Computed values

formula  space group  case  functional  binding energy of one added O atom [eV]  volume that one added O atom takes up [Å³]  change of the cell's net moment with one O atom added [μB]
PdNi₇Si₈  P1̄, triclinic  oxygen interstitial  r2SCAN  0.51  8.6  0.00